Calculated properties

At the ΔSCF with r2SCAN (spin-purified singlet) level, hBN with C on B(-1,0) B(0,0) B(1,0) B(1,1) N(-1,-1) N(0,-1) N(1,0) and Be on B(0,1) at (0, +1)% strain shows a zero-phonon line of 2.701 eV.
According to VASP (PBE, k-mesh), 3C-SiC:OV⁰ (back atom: C) at ε = (−1, −1, 0)% has a zero-phonon line of 1.079 eV, a HR parameter S of 1.95 and a radiative lifetime of 70.3 ns.
According to ΔSCF r2SCAN, ClV⁺ in 3C-SiC at (+0.5, −0.5, +0.5)% strain has a zero-phonon line of 0.8392 eV.